Simulation summary

1. Pb4Pt [#68]: GGA-PBEsol unit cell volume 537.2 Å³, number of formula units Z 4
2. GeSi11 [#25]: Tersoff (force field) unit cell volume (12 atoms) 242.8 Å³
3. WScN3 [#40]: r²SCAN volume of the unit cell 264.7 Å³, number of atoms in the cell 20
4. AlCu2Ir [#160]: r²SCAN volume of the unit cell (hexagonal axes, Z = 6) 306.3 Å³
5. W2NaO6 [#63]: r²SCAN+U volume of the conventional unit cell (Z = 4) 449.6 Å³
6. Pd3Mg9Ba [#12]: r²SCAN cell volume (26 atoms) 556.7 Å³
7. AlGa3In2As6 [#8]: LDA unit cell volume 573.4 Å³, number of atoms in the cell 24
8. IrCuBa2O6 [#87]: r²SCAN+U unit cell volume 266.2 Å³, number of atoms in the cell 20
9. In3Cu4Sb [#65]: r²SCAN unit cell volume (16 atoms) 309.4 Å³
10. Al14Mg3O24 [#8]: r²SCAN unit-cell volume 769.2 Å³, number of formula units Z 2
11. V2TaN3 [#139]: GGA-PBEsol cell volume 111.8 Å³, number of formula units Z 2, volume per atom 9.320 Å³
12. AuSr2P [#225]: r²SCAN+rVV10 unit-cell volume 416.2 Å³, number of atoms in the cell 16
13. BiRb4As3 [#20]: r²SCAN+rVV10 volume of the conventional unit cell (Z = 8) 2340 Å³, volume per atom 36.57 Å³
14. SnInCu3Se2 [#166]: HSE06 cell volume (hexagonal axes, Z = 3) 414.2 Å³
15. Nb2ZrHfO8 [#82]: SevenNet-0 (machine-learned potential) cell volume V 273.2 Å³, number of atoms in the cell 24, volume per atom 11.38 Å³
16. KH [#225]: PBE0 cell volume V (Z = 4) 182.6 Å³, volume per atom 22.82 Å³